Calculated properties

MoMnGaN (space group P-3m1) was studied in r²SCAN, where its shear elastic modulus equals 68.7 GPa, its Young's modulus equals 180 GPa, its Poisson's coefficient ν equals 0.31, its ρ_calc equals 7.99 g/cm^3, its B equals 160 GPa and its A^U equals 0.36. Rh7Ti4Ge6 (space group Im-3m, cubic) was studied in r²SCAN, where its shear elastic modulus equals 88.6 GPa, its Young's modulus equals 231 GPa, its Poisson's coefficient ν equals 0.30, its ρ_calc equals 8.84 g/cm^3, its B equals 193 GPa and its A^U equals 0.00. Within r²SCAN, SnCuLaS3 (space group P21/m, monoclinic) is found to have a shear elastic modulus of 23.9 GPa, a Young's modulus of 61.5 GPa, a Poisson's coefficient ν of 0.29, a ρ_calc of 4.82 g/cm^3, a B of 47.6 GPa and an A^U of 1.7. Hf3Ca2S8 (space group C2/m, monoclinic) was studied in r²SCAN, where its shear elastic modulus equals 24.4 GPa, its Young's modulus equals 64.5 GPa, its Poisson's coefficient ν equals 0.32, its ρ_calc equals 4.63 g/cm^3, its B equals 59.6 GPa and its A^U equals 1.0. Within r²SCAN, Fe6VSi5 (space group Immm, orthorhombic) is found to have a shear elastic modulus of 153 GPa, a Young's modulus of 380 GPa, a Poisson's coefficient ν of 0.24, a ρ_calc of 6.97 g/cm^3, a B of 246 GPa and an A^U of 0.02. SnZnCuHf (space group Pmmm, orthorhombic) was studied in r²SCAN, where its shear elastic modulus equals 64.8 GPa, its Young's modulus equals 164 GPa, its Poisson's coefficient ν equals 0.27, its ρ_calc equals 10.3 g/cm^3, its B equals 117 GPa and its A^U equals 0.17. Within r²SCAN, Fe2La2GeSi (space group P4mm, tetragonal) is found to have a shear elastic modulus of 30.4 GPa, a Young's modulus of 79.2 GPa, a Poisson's coefficient ν of 0.30, a ρ_calc of 6.43 g/cm^3, a B of 65.8 GPa and an A^U of 1.0. Au3SrSi (space group P4/nmm, tetragonal) was studied in r²SCAN, where its shear elastic modulus equals 26.9 GPa, its Young's modulus equals 73.3 GPa, its Poisson's coefficient ν equals 0.36, its ρ_calc equals 11 g/cm^3, its B equals 86.8 GPa and its A^U equals 1.1. Within r2SCAN+U, MoSc2CaO6 (space group P1, triclinic) is found to have a shear elastic modulus of 70.3 GPa, a Young's modulus of 185 GPa, a Poisson's coefficient ν of 0.31, a ρ_calc of 4.35 g/cm^3, a B of 163 GPa and an A^U of 0.17. Within r²SCAN, GaCuHf (space group P63mc, hexagonal) is found to have a shear elastic modulus of 90 GPa and a Young's modulus of 221 GPa. LiNaGe4O9 (space group Pca21, orthorhombic) was studied in r²SCAN, where its shear elastic modulus equals 50.2 GPa, its Young's modulus equals 129 GPa, its Poisson's coefficient ν equals 0.28, its ρ_calc equals 4.43 g/cm^3, its B equals 97.3 GPa and its A^U equals 0.09. Within r2SCAN+rVV10, YLa3Se4 (space group Cmmm, orthorhombic) is found to have a shear elastic modulus of 34.3 GPa, a Young's modulus of 89.8 GPa, a Poisson's coefficient ν of 0.31, a ρ_calc of 6.32 g/cm^3, a B of 78.2 GPa and an A^U of 4.1. AuPt2Y (space group I4/mmm, tetragonal) was studied in r²SCAN, where its shear elastic modulus equals 62.2 GPa, its Young's modulus equals 165 GPa, its Poisson's coefficient ν equals 0.33, its ρ_calc equals 15.5 g/cm^3, its B equals 158 GPa and its A^U equals 0.43. Within r2SCAN+rVV10, Tl2Li2GeTe4 (space group Ibam, orthorhombic) is found to have a shear elastic modulus of 9 GPa and a Young's modulus of 22 GPa. zinc-blende CaTe was studied in r²SCAN, where its shear elastic modulus equals 4 GPa and its Young's modulus equals 12 GPa. MoTaO4 (space group Cmmm, orthorhombic) was studied in r2SCAN+U, where its shear elastic modulus equals 87 GPa and its Young's modulus equals 231 GPa. BaLaMg2In2 (space group P-3m1) was studied in r²SCAN, where its shear elastic modulus equals 25.4 GPa, its Young's modulus equals 61.2 GPa, its Poisson's coefficient ν equals 0.21, its ρ_calc equals 4.76 g/cm^3, its B equals 33.5 GPa and its A^U equals 0.60. Within r²SCAN, Ga2ZnMg2 (space group Amm2, orthorhombic) is found to have a shear elastic modulus of 22.0 GPa, a Young's modulus of 58.6 GPa, a Poisson's coefficient ν of 0.33, a ρ_calc of 4.72 g/cm^3, a B of 57.1 GPa and an A^U of 1.1. CuNi2Ti3(PO4)6 (space group P1) was studied in r2SCAN+U, where its shear elastic modulus equals 52.0 GPa, its Young's modulus equals 139 GPa, its Poisson's coefficient ν equals 0.33, its ρ_calc equals 3.46 g/cm^3, its B equals 138 GPa and its A^U equals 0.82. Within r²SCAN, SnNa (space group I41/acd, tetragonal) is found to have a shear elastic modulus of 12 GPa and a Young's modulus of 30 GPa. InPd7 (space group I4/mmm, tetragonal) was studied in r²SCAN, where its shear elastic modulus equals 41 GPa and its Young's modulus equals 113 GPa. Within r²SCAN, Sc2Sr3O5Te (space group P4/mmm, tetragonal) is found to have a shear elastic modulus of 49.4 GPa, a Young's modulus of 125 GPa, a Poisson's coefficient ν of 0.27, a ρ_calc of 4.88 g/cm^3, a B of 84.4 GPa and an A^U of 0.56. WZn2MgO6 (space group R3, rhombohedral) was studied in r²SCAN, where its shear elastic modulus equals 77.2 GPa, its Young's modulus equals 199 GPa, its Poisson's coefficient ν equals 0.29, its ρ_calc equals 6.78 g/cm^3, its B equals 156 GPa and its A^U equals 0.10. As measured, LiAs (P21/c) has a density of 3.77 g/cm³ (monoclinic, X-ray). Within r²SCAN, LiAs (space group P21/c, monoclinic) is found to have a shear elastic modulus of 19.7 GPa, a Young's modulus of 49.5 GPa, a Poisson's coefficient ν of 0.26, a ρ_calc of 3.76 g/cm^3, a B of 32.6 GPa and an A^U of 0.54. Within r2SCAN+rVV10, In2YLaSe4 (space group P2/m, monoclinic) is found to have a shear elastic modulus of 22.2 GPa, a Young's modulus of 56.3 GPa, a Poisson's coefficient ν of 0.27, a ρ_calc of 5.42 g/cm^3, a B of 40.3 GPa and an A^U of 0.78. Within r²SCAN, Al2GaCu2Sr (space group Cmcm, orthorhombic) is found to have a shear elastic modulus of 54.1 GPa, a Young's modulus of 132 GPa, a Poisson's coefficient ν of 0.22, a ρ_calc of 5.16 g/cm^3, a B of 76.6 GPa and an A^U of 0.27. Within r²SCAN, Co7Fe (space group P4/mmm, tetragonal) is found to have a shear elastic modulus of 89.7 GPa, a Young's modulus of 235 GPa, a Poisson's coefficient ν of 0.31, a ρ_calc of 8.88 g/cm^3, a B of 207 GPa and an A^U of 2.8. Within r²SCAN, Zn2Ni (space group Cmcm, orthorhombic) is found to have a shear elastic modulus of 54.0 GPa, a Young's modulus of 144 GPa, a Poisson's coefficient ν of 0.33, a ρ_calc of 8.56 g/cm^3, a B of 144 GPa and an A^U of 3.8. Within r²SCAN, Zr4Y4N7 (space group P2/m, monoclinic) is found to have a shear elastic modulus of 116 GPa and a Young's modulus of 289 GPa. Sc4AsP2 (space group Cmcm) was studied in r²SCAN, where its shear elastic modulus equals 51.7 GPa, its Young's modulus equals 130 GPa, its Poisson's coefficient ν equals 0.26, its ρ_calc equals 3.73 g/cm^3, its B equals 91.3 GPa and its A^U equals 0.21. Al2Mg2Se4S (space group P3m1, trigonal) was studied in r2SCAN+rVV10, where its shear elastic modulus equals 23 GPa and its Young's modulus equals 58 GPa. Within r2SCAN+rVV10, MnTe2S6 (space group C2/m, monoclinic) is found to have a shear elastic modulus of 10.4 GPa, a Young's modulus of 27.8 GPa, a Poisson's coefficient ν of 0.34, a ρ_calc of 4.04 g/cm^3, a B of 24.1 GPa and an A^U of 5.4.